BaMn<sub>2</sub>Se<sub>3</sub> (space group #63) by r2SCAN+rVV10 -> cell volume 593.5 Å³, number of formula units Z 4, volume per atom 24.73 Å³
aluminum telluride (Al<sub>2</sub>Te<sub>3</sub>) (space group #109) by SG4 -> cell volume 683.7 Å³, number of formula units Z 4
NbNiGe (space group Pnma) by HSE06 -> cell volume 168.1 Å³, number of atoms in the cell 12
NdFe4Co (space group P-6m2) by r2SCAN -> cell volume (Z = 1) 91.62 Å³
CsB<sub>2</sub>F<sub>7</sub> (space group #8) by HSE06 -> cell volume (Z = 2) 369.2 Å³, volume per atom 18.46 Å³
AgGa<sub>3</sub>As<sub>2</sub>S<sub>2</sub> (space group #115) by PBEsol -> cell volume 175.2 Å³, number of formula units Z 1
CsRb<sub>3</sub>Se<sub>2</sub> (space group #115) by SevenNet-l3i5 (machine-learned potential) -> cell volume 278.6 Å³, number of formula units Z 1
Ca<sub>2</sub>Pd<sub>4</sub>GeSi<sub>3</sub> (space group #115) by r2SCAN -> cell volume 177.8 Å³, number of formula units Z 1
Ba<sub>3</sub>Ge<sub>2</sub>Se<sub>7</sub> (space group #14) by r2SCAN+rVV10 -> cell volume (48 atoms) 1452 Å³
ordered Sn<sub>0.5</sub>Si<sub>0.125</sub>Ge<sub>0.375</sub> (space group #160) by MS0 -> cell volume (hexagonal axes) 679.0 Å³, number of atoms in the cell 24
GeSb2Te4 (space group R3m) by rev-vdW-DF2 -> cell volume (hexagonal axes, Z = 3) 679.5 Å³
HfSe5 (space group Cmcm) by rev-vdW-DF2 -> cell volume 621.3 Å³, number of atoms in the cell 24
LaBiAl<sub>2</sub>O<sub>6</sub> (space group #123) by r2SCAN+D3(BJ)-ATM -> cell volume 106.6 Å³, number of atoms in the cell 10, volume per atom 10.66 Å³
NaAlS<sub>2</sub> (space group #166) by AM05 -> cell volume (hexagonal axes) 255.8 Å³, number of formula units Z 3
Ti2TaPt (space group Ama2) by r2SCAN -> cell volume (16 atoms) 260.0 Å³
Ba<sub>2</sub>SOCl<sub>2</sub> (space group #5) by HSE06+D3 -> cell volume (12 atoms) 339.5 Å³, volume per atom 28.29 Å³
CdZn2Se3 (space group Cc) by Stillinger-Weber (force field) -> cell volume 583.3 Å³, number of atoms in the cell 24
BaCu (space group #166) by rSCAN -> cell volume (hexagonal axes, Z = 6) 431.5 Å³
Cd<sub>4</sub>PdPtCu<sub>6</sub> (space group #166) by PBEsol -> cell volume (hexagonal axes) 535.8 Å³, number of atoms in the cell 36
Si<sub>3</sub>C (space group #160) by MACE-MPA-0 (machine-learned potential) -> cell volume (hexagonal axes) 176.1 Å³, number of atoms in the cell 12
Al<sub>3</sub>PAs<sub>2</sub> (space group #156) by WC -> cell volume (Z = 1) 132.6 Å³, volume per atom 22.09 Å³
CsSmCdSe<sub>3</sub> (space group #63) by MS2 -> cell volume (Z = 4) 778.1 Å³, volume per atom 32.42 Å³
Li<sub>2</sub>AgAlN<sub>2</sub> (space group #31) by PBE -> cell volume 128.9 Å³, number of formula units Z 2
3R-cuprous chromite by SevenNet-0 (machine-learned potential) (remark: not the ground state) -> cell volume (hexagonal axes, Z = 3) 138.0 Å³, volume per atom 11.50 Å³
ScAlTeO<sub>6</sub> (space group #149) by r2SCAN -> cell volume 97.38 Å³, number of atoms in the cell 9
A15 Nb<sub>3</sub>Ga (space group #223) by MS-B86bl -> cell volume 136.6 Å³, number of atoms in the cell 8
cubic nickel oxide by r2SCAN+U+rVV10 -> cell volume (8 atoms) 72.48 Å³
Li<sub>4</sub>V<sub>2</sub>F<sub>9</sub> (space group #165) by r2SCAN+U -> cell volume (Z = 2) 300.9 Å³
ThCr2Si2-type TlCo<sub>2</sub>Se<sub>2</sub> by r2SCAN -> cell volume (10 atoms) 209.7 Å³
B<sub>2</sub>SbAs (space group #115) by RPBE -> cell volume (Z = 1) 65.47 Å³
CuAl<sub>3</sub>As<sub>2</sub>Se<sub>2</sub> (space group #115) by PET-OMAD-S (machine-learned potential) -> cell volume 176.3 Å³, number of atoms in the cell 8
Fe6AlGaSi4 (space group I4/mmm) by HISS -> cell volume 244.5 Å³, number of formula units Z 2